When PbSn3S4 (Pm) is calculated with rev-vdW-DF2, the unit cell volume is 197.5 Å³ and the number of formula units Z is 1.
We ran DFT-HSE06 on Rb$_4$Au$_4$Se$_2$TeS (Imm2, #44) and found that its cell volume is 846.8 Å³ and its number of atoms in the cell is 24.
We ran DFT-r2SCAN on ThOs (Pm-3m, #221) and found that its cell volume (2 atoms) is 45.28 Å³ and its volume per atom is 22.64 Å³.
When HgIn$_2$Te$_2$ (P2$_1$/m, #11) is calculated with r2SCAN+rVV10, the volume of the conventional unit cell is 301.5 Å³ and the number of atoms in the cell is 10.
We ran DFT-r2SCAN on VRh3 (Pm-3m) and found that its volume of the conventional unit cell (Z = 1) is 53.76 Å³.
When Sc$_2$IrO$_6$ (P321, #150) is calculated with DFT-HSE06, the conventional cell volume (Z = 3) is 314.0 Å³.
When SnHgAg2Te3S (#8) is calculated with r2SCAN+rVV10, the unit cell volume is 489.9 Å³ and the number of formula units Z is 2.
When perovskite TlCrO$_3$ is calculated with r2SCAN+U, the unit cell volume (20 atoms) is 221.8 Å³.
When CoGe (Pnma, #62) is calculated with PET-OMAD-S (machine-learned potential), the unit cell volume (8 atoms) is 101.7 Å³.
We ran DFT-HSE06 on Li3VSe2Te2 (Cmm2) and found that its cell volume is 519.7 Å³ and its number of atoms in the cell is 16.
We ran PET-OMat-S (machine-learned potential) on Mn$_4$Co$_5$ (I4/mmm, #139) and found that its unit-cell volume (Z = 2) is 211.7 Å³.
We ran r2SCAN+rVV10 on EuZnIn12Se7S7 (R3) and found that its conventional cell volume (hexagonal axes, Z = 3) is 2386 Å³ and its volume per atom is 28.40 Å³.
When NbMoS4 (Pm) is calculated with PBE+D3(BJ), the volume of the unit cell is 105.6 Å³ and the number of atoms in the cell is 6.
When AgCuAl$_2$ (Fm-3m, #225) is calculated with PET-OMat-S (machine-learned potential), the unit cell volume (16 atoms) is 239.4 Å³ and the volume per atom is 14.96 Å³.
When Ti$_2$CoSi$_2$ (C2/m, #12) is calculated with DFT-r2SCAN, the conventional cell volume (Z = 4) is 275.6 Å³.
We ran DFT-r2SCAN on Ti2Mo2Rh (I4/mmm) and found that its cell volume V (Z = 2) is 152.7 Å³.
We ran PET-OMAD-S (machine-learned potential) on GaAl3N4 (P-43m) and found that its cell volume V is 85.69 Å³ and its number of atoms in the cell is 8.
We ran MACE-MPA-0 (machine-learned potential) on orthorhombic V$_2$O$_5$ (Pmmn, #59) (remark: doubtful: it relaxed to a cell whose proportions differ from the given one's by over 8%) and found that its unit cell volume (Z = 2) is 200.7 Å³.
We ran DFT-r2SCAN on Ta$_4$W$_4$CuHg (C2/m, #12) and found that its volume of the conventional unit cell (Z = 4) is 676.0 Å³.
We ran DFT-PBEsol on HfFeGa$_5$ (P4/mmm, #123) and found that its conventional cell volume is 108.7 Å³ and its number of atoms in the cell is 7.
When V$_4$Mo$_3$Cr$_2$Sn (Cm, #8) is calculated with DFT-PBE, the unit cell volume is 288.6 Å³ and the number of formula units Z is 2.
We ran WC on PdTeSe (P3m1, #156) and found that its volume of the unit cell (3 atoms) is 64.32 Å³ and its volume per atom is 21.44 Å³.
When GaZr$_4$Se$_4$S$_4$ (F-43m, #216) is calculated with DFT-r2SCAN, the cell volume is 1243 Å³ and the number of atoms in the cell is 52.
We ran PET-OMat-S (machine-learned potential) on RuRhAu$_2$ (F222, #22) and found that its cell volume V (Z = 4) is 252.4 Å³.
We ran DFT-PBEsol on KCuMnCl6 (P312) (remark: doubtful) and found that its volume of the conventional unit cell is 229.2 Å³ and its number of formula units Z is 1.
When In2N (P63mc) is calculated with r2SCAN+SOC, the unit cell volume (Z = 2) is 103.3 Å³.
We ran DFT-r2SCAN on antifluorite Mg$_2$Sn (Fm-3m, #225) and found that its unit cell volume (Z = 4) is 309.0 Å³ and its volume per atom is 25.75 Å³.
When 1T-HfS2 (P-3m1) is calculated with CHGNet 0.3.0+D3(BJ) (machine-learned potential), the unit cell volume is 65.54 Å³ and the number of atoms in the cell is 3.
We ran DFT-r2SCAN on VPd$_9$Sb$_2$ (P4/mmm, #123) and found that its unit cell volume (Z = 1) is 188.4 Å³ and its volume per atom is 15.70 Å³.
We ran DFT-r2SCAN on MgZnBe$_2$Se$_4$ (Pmn2$_1$, #31) and found that its cell volume V is 330.6 Å³ and its number of formula units Z is 2.
We ran SevenNet-0 (machine-learned potential) on Sc$_4$RuPd$_3$ (P4/mmm, #123) and found that its unit cell volume is 142.8 Å³ and its number of formula units Z is 1.
When UCo$_2$Ni$_2$In (Pm, #6) is calculated with DFT-PBEsol, the unit cell volume (12 atoms) is 162.9 Å³.